DFT results

Calculations on Sr3Al2As4 [Pnnm] with r2SCAN+rVV10 yield an elastic stiffness C44 of 50.0 GPa, an elastic stiffness C55 of 34.6 GPa and an elastic stiffness C66 of 27.5 GPa.

Calculations on ZnPtBa₆ [No. 163] with r2SCAN meta-GGA yield a volume of 53.1 A^3/atom.

With r2SCAN meta-GGA, we obtain for Al₁₂Cu₅Ca₂ [No. 166] a main component V_zz of the EFG tensor at Ca of 0.10 ×10²¹ V/m², a Ca-site field-gradient asymmetry parameter of 0.00, a Ca quadrupolar coupling constant C_Q (absolute value) of 0.098 MHz and a highest-frequency Ca NQR line of 0.021 MHz.

Calculations on NH₄MnAs₃S₆ [No. 146] with r2SCAN meta-GGA yield a shortest N–H distance of 1.02 Å, a shortest As–S distance of 2.18 Å and a shortest Mn–S distance of 2.51 Å.

Calculations on copper [No. 225] with DFT (PBEsol) yield a lattice parameter a of 3.576 Å, a D_calc of 9.229 g/cm³ and a mean nearest-neighbor separation of 2.529 Å. Measurements on Cu (Fm-3m) find a = 3.61 Å (fcc, 298 K) and a density of 8.9 g/cm³ (fcc, 298 K).

Calculations on ordered Zn₀.₅Hg₀.₅S₀.₂₅Se₀.₂₅Te₀.₅ [No. 35] with sX-LDA yield a computed smallest valence-to-conduction band gap at the same k-point of 0.448 eV.

With r2SCAN+U, we obtain for AlMnLaO₄ [No. 1] a magnetic moment per atom of 0.00 μB/atom.

With r2SCAN+rVV10, we obtain for AlCdCuTe₃ [No. 8] (at a temperature of 300 K) a cubic anharmonicity of the forces at classical thermal amplitudes as a percentage of the harmonic term of 21, a percent of heat-carrying phonon scattering due to four-phonon processes of 18 and a percentage contribution of tunneling to thermal conductivity of 1.

Calculations on LiBr·2H2O [P21/c] with r2SCAN meta-GGA yield a non-SOC r2SCAN band gap of 5.06 eV.

With r2SCAN meta-GGA, we obtain for Rh₆YP₄ [No. 187] a D_calc of 8.85 g/cm³.

With r2SCAN+rVV10, we obtain for Sr₃GaN₃ (0001) grown on TeO₂ (110) an ideal work of separation of 1.93 J/m^2, a minimum distance across the interface d_min of 1.92 Å and a dipole-induced potential shift at the interface of -0.62 eV.

With DFT (PBEsol), we obtain for Ni₅PdPtCo [No. 123] a magnetic moment per atom of 0.71 μB/atom.

Calculations on AgBa₂TeO₆ [No. 87] (at a temperature of 300 K) with r2SCAN meta-GGA yield a cubic anharmonicity of the forces at classical thermal amplitudes as a percentage of the harmonic term of 19, a percent of heat-carrying phonon scattering due to four-phonon processes of 14 and a percentage contribution of tunneling to thermal conductivity of 11.

With r2SCAN meta-GGA, we obtain for Sn₂ZnY [No. 129] a mean interband ε″ (800–2500 nm) of 27.

With r2SCAN meta-GGA, we obtain for Ba4Bi3ScO12 [Im-3m] a main component V_zz of the EFG tensor at Ba of -3.96 ×10²¹ V/m², a Ba-site field-gradient asymmetry parameter of 0.00, a Ba quadrupolar coupling constant C_Q (absolute value) of 22.6 MHz, a highest-frequency Ba NQR line of 11.3 MHz, a main component V_zz of the EFG tensor at Bi of -13.3 ×10²¹ V/m² and a Bi-site field-gradient asymmetry parameter of 0.00.

With EAM (force field), we obtain for the (110) surface of TiNiCuAl [F-43m] (4.2 Å film) a surface formation energy of 1.40 J/m^2.

With r2SCAN meta-GGA, we obtain for In₂AgY [No. 123] a formation energy from the elements of -0.42 eV atom⁻¹.

Calculations on Sb4SiSe8 [F-43m] with r2SCAN+rVV10 yield a shear elastic modulus of 6 GPa and an E-modulus of 18 GPa.

With r2SCAN+U, we obtain for CuK₂P₂O₇ [No. 62] an average Bader charge of K of 0.88 e, an average Bader charge of Cu of 1.30 e, an average Bader charge of P of 3.85 e and an average Bader charge of O of -1.54 e.

With r2SCAN meta-GGA, we obtain for CoMnVTi [No. 99] an unscreened plasma energy of the conduction electrons of 3.67 eV, a minimum unscreened plasma energy over polarizations of 3.60 eV, a lowest plasmon energy of 10.60 eV, a solar energy absorption of an opaque layer of 42 %, a luminous transmittance T_lum for a 10 nm thin film of 10 % and a spectral width of the indefinite-permittivity range of 0.00 eV.

With r2SCAN meta-GGA, we obtain for PdRh₂ScB [No. 123] an ε′(633 nm) of 13 and an imaginary part of the dielectric function at 633 nm of 38.

With PET-OMat-S (machine-learned potential), we obtain for Fe₃Se₂ [No. 63] a modulus of rigidity (Hill average) of 39.58 GPa, a Young's modulus (Voigt–Reuss–Hill average) of 97.88 GPa, a Poisson's ratio ν_H in the Hill approximation of 0.236, a longitudinal sound speed in the polycrystalline material of 3.940 km s⁻¹, a transverse sound velocity v_t of the polycrystalline aggregate of 2.315 km s⁻¹ and an elastic-constant Debye temperature T_D of 312.3 K.

Calculations on Al₃IrSr [No. 74] with r2SCAN meta-GGA yield a N(E_F) including spin-orbit coupling of 0.27 per eV per atom.

Calculations on C₂₈H₄₆Ni [No. 2] with r2SCAN+rVV10 shifted to the HSE06 gap yield a refractive index at 589 nm for light polarized at 35° to a of 1.68, a 589 nm refractive index for polarization 44° off the c-axis of 1.69 and a 589 nm refractive index for polarization 48° off the c-axis of 1.71.

With HSE06 hybrid DFT, we obtain for GaAl3As2Bi2 [P3m1] (remark: without LO-TO splitting) a highest phonon wavenumber at q = 0 (without LO–TO splitting) of 360 cm⁻¹.

Calculations on Bi₂SeS₂ [No. 62] with r2SCAN meta-GGA yield a formation energy from the elements of -0.42 eV atom⁻¹.

Calculations on AuCs₃S₂ [No. 167] with r2SCAN+rVV10 shifted to the HSE06 gap yield a refractive index extrapolated to infinite wavelength of 1.95, an electronic dielectric constant of 3.79, a RI at 589 nm of 2.03, a birefringence in the long-wavelength limit of 0.233, a 589 nm birefringence of 0.285 and an Abbe number of 15.

With r2SCAN+U, we obtain for PbSb2O6-type manganese antimonate (at a temperature of 300 K) a lattice thermal conductivity of 10 W/mK, a lattice thermal conductivity κ_l in the absence of isotopic disorder of 10 W/mK, a lattice thermal conductivity including grain-boundary scattering (100 nm grains) of 6.6 W/mK, a phonon thermal diffusivity D_ph of 4.2 mm²/s, a C_V of 2.50 MJ/(m³ K) and a heat-capacity-weighted anharmonic linewidth-to-frequency ratio in percent of 1.2.

With r2SCAN meta-GGA, we obtain for TaCu₃Se₃S [No. 160] a volume of 22.2 A^3/atom.

With r2SCAN meta-GGA, we obtain for NbAlCa₂O₆ [No. 14] a square root of the per-axis mean-square displacement (MSD) of Ca at 0 K of 0.048 Å, a square root of the per-axis mean-square displacement (MSD) of Al at 0 K of 0.042 Å, a square root of the per-axis mean-square displacement (MSD) of Nb at 0 K of 0.030 Å and a square root of the per-axis mean-square displacement (MSD) of O at 0 K of 0.055 Å.

Calculations on Zr₄BN₃ [No. 221] with PET-OMAD-S (machine-learned potential) yield a lowest zone-centre optic mode frequency (negative when imaginary) of 189.5 cm⁻¹.

Calculations on NbRuO₄ [No. 109] with r2SCAN meta-GGA yield an average phonon frequency of the Ru atoms of 246 cm⁻¹, an average phonon frequency of the Nb atoms of 217 cm⁻¹ and an average phonon frequency of the O atoms of 457 cm⁻¹.